Simulation summary

According to r2SCAN meta-GGA, CsIn(HPO4)2 (P-1) has an elastic constant (C24) of -14.0 GPa, an elastic constant (C25) of 0.8 GPa, an elastic constant (C26) of 6.6 GPa, an elastic constant (C34) of -6.3 GPa, an elastic constant (C35) of 3.3 GPa and an elastic constant (C36) of -0.7 GPa.
At the r2SCAN meta-GGA level, Ti2Rh3Zn (No. 164) (remark: elastically unstable) shows an elastic constant (C11) of 279 GPa, an elastic constant (C12) of 182 GPa, an elastic constant (C13) of 144 GPa, an elastic constant (C33) of 322 GPa, an elastic constant (C44) of 17.3 GPa and an elastic constant (C14) of 49.2 GPa.
At the r2SCAN+U level, Ag6MnF12 (No. 148) shows an elastic constant (C11) of 77.7 GPa, an elastic constant (C12) of 57.1 GPa, an elastic constant (C13) of 53.7 GPa, an elastic constant (C33) of 83.2 GPa, an elastic constant (C44) of 7.9 GPa and an elastic constant (C14) of -0.2 GPa.
According to r2SCAN meta-GGA, NaSr4Sb3O12 (No. 14) has an elastic constant (C11) of 215 GPa, an elastic constant (C12) of 77.6 GPa, an elastic constant (C13) of 77.5 GPa, an elastic constant (C22) of 221 GPa, an elastic constant (C23) of 80.3 GPa and an elastic constant (C33) of 215 GPa.
According to r2SCAN+U, NaLiNi(PO4)F (P21/c) has an elastic constant (C46) of 2.7 GPa.
According to r2SCAN+rVV10, Sr2ZnAl (R3m) has an elastic constant (C11) of 55.9 GPa, an elastic constant (C12) of 8.8 GPa, an elastic constant (C13) of 13.7 GPa, an elastic constant (C33) of 23.4 GPa, an elastic constant (C44) of 7.6 GPa and an elastic constant (C14) of 3.4 GPa.
According to r2SCAN meta-GGA, Cs3Pb2(CO3)3I (C2/m) has an elastic constant (C11) of 19.0 GPa, an elastic constant (C12) of 13.7 GPa, an elastic constant (C13) of 9.2 GPa, an elastic constant (C22) of 51.3 GPa, an elastic constant (C23) of 11.5 GPa and an elastic constant (C33) of 31.4 GPa.
At the r2SCAN meta-GGA level, Dy3SbO3 (No. 12) shows an elastic constant (C11) of 172 GPa, an elastic constant (C12) of 82.8 GPa, an elastic constant (C13) of 67.0 GPa, an elastic constant (C22) of 209 GPa, an elastic constant (C23) of 82.2 GPa and an elastic constant (C33) of 160 GPa.